CaY3As4 (P2/c); r²SCAN+rVV10; energy above hull: 60 meV/atom; cohesive energy: 5.07 eV/atom; states at Fermi level: 0.35 per eV per atom; unenhanced Sommerfeld coefficient: 6.72 mJ/(mol K²); density: 5.06 g/cm³
orthorhombic Zr3Mg5 (Cmmm); r²SCAN; energy above hull: 81 meV/atom; cohesive energy: 3.14 eV/atom; states at Fermi level: 0.66 per eV per atom; unenhanced Sommerfeld coefficient: 12.40 mJ/(mol K²); density: 3.64 g/cm³
monoclinic Pt6CoW (C2/m); r²SCAN; energy above hull: 15 meV/atom; cohesive energy: 6.06 eV/atom; states at Fermi level: 0.62 per eV per atom; unenhanced Sommerfeld coefficient: 11.68 mJ/(mol K²); density: 19.71 g/cm³; formation energy with spin-orbit coupling: -0.192 eV/atom
tetragonal Y2La2Si2O (I4/mmm); r²SCAN; energy above hull: 0.0 meV/atom; cohesive energy: 5.52 eV/atom; states at Fermi level: 0.43 per eV per atom; unenhanced Sommerfeld coefficient: 7.14 mJ/(mol K²); density: 5.16 g/cm³
tetragonal SnZn2Rh4Ge (P4/mmm); r²SCAN; energy above hull: 37 meV/atom; cohesive energy: 4.50 eV/atom; states at Fermi level: 0.30 per eV per atom; unenhanced Sommerfeld coefficient: 5.60 mJ/(mol K²); density: 10.73 g/cm³; formation energy with spin-orbit coupling: -0.517 eV/atom
hexagonal Al3IrCa2 (P63/mmc); r²SCAN; energy above hull: 0.0 meV/atom; cohesive energy: 4.33 eV/atom; states at Fermi level: 0.46 per eV per atom; unenhanced Sommerfeld coefficient: 6.54 mJ/(mol K²); density: 5.01 g/cm³; formation energy with spin-orbit coupling: -0.646 eV/atom
orthorhombic La2NaS3 (Immm); r²SCAN+rVV10; energy above hull: 22 meV/atom; cohesive energy: 5.37 eV/atom; states at Fermi level: 0.35 per eV per atom; unenhanced Sommerfeld coefficient: 4.98 mJ/(mol K²); density: 4.41 g/cm³
Gd2RuOsP2O2 (P-4m2); r²SCAN; energy above hull: 0.0 meV/atom; cohesive energy: 6.48 eV/atom; states at Fermi level: 0.23 per eV per atom; unenhanced Sommerfeld coefficient: 4.40 mJ/(mol K²); density: 9.08 g/cm³; formation energy with spin-orbit coupling: -2.108 eV/atom